Simulation summary

Calculations on melt-quenched amorphous ZrTiPbOx (Zr:Ti:Pb = 50:30:20) with r2SCAN+rVV10 (remark: a learned potential made the glass) yield a site-averaged O Born charge of -2.61 e, a site-averaged Pb Born charge of 3.25 e, a site-averaged Ti Born charge of 4.80 e and a site-averaged Zr Born charge of 5.22 e.
Calculations on amorphous Si56Al44 oxide with r2SCAN+rVV10 (remark: a learned potential made the glass) yield a site-averaged Al Born charge of 2.69 e, a site-averaged O Born charge of -1.67 e and a site-averaged Si Born charge of 3.18 e.
Calculations on melt-quenched amorphous SiCaZnBOx (Si:Ca:Zn:B = 63:14:12:11) with r2SCAN+rVV10 (remark: a learned potential made the glass) yield a site-averaged B Born charge of 2.18 e, a site-averaged Ca Born charge of 2.35 e, a site-averaged O Born charge of -1.66 e, a site-averaged Si Born charge of 3.17 e and a site-averaged Zn Born charge of 1.97 e.
Calculations on amorphous Ti74Nb20Bi6 oxide with r2SCAN+rVV10 (remark: a learned potential made the glass) yield a site-averaged Bi Born charge of 4.71 e, a site-averaged Nb Born charge of 6.17 e, a site-averaged O Born charge of -2.67 e and a site-averaged Ti Born charge of 5.36 e.
Calculations on melt-quenched amorphous TaBiTiBaOx (Ta:Bi:Ti:Ba = 58:19:16:7) with r2SCAN+rVV10 (remark: a learned potential made the glass) yield a site-averaged Ba Born charge of 2.98 e, a site-averaged Bi Born charge of 4.50 e, a site-averaged O Born charge of -2.52 e, a site-averaged Ta Born charge of 6.03 e and a site-averaged Ti Born charge of 4.86 e.
With r2SCAN+rVV10, we obtain for melt-quenched amorphous BiLaHfOx (Bi:La:Hf = 54:26:20) (remark: a learned potential made the glass) a site-averaged Bi Born charge of 3.72 e, a site-averaged Hf Born charge of 4.96 e, a site-averaged La Born charge of 4.21 e and a site-averaged O Born charge of -2.56 e.
With r2SCAN+rVV10, we obtain for melt-quenched amorphous SiBYOx (Si:B:Y = 51:36:13) (remark: a learned potential made the glass) a site-averaged B Born charge of 2.25 e, a site-averaged O Born charge of -1.66 e, a site-averaged Si Born charge of 3.23 e and a site-averaged Y Born charge of 3.50 e.
Calculations on amorphous Si44H33N23 at 2.417 g/cm³ with r2SCAN+rVV10 (remark: a learned potential made the glass) yield a site-averaged H Born charge of -0.53 e, a site-averaged N Born charge of -2.86 e and a site-averaged Si Born charge of 1.88 e.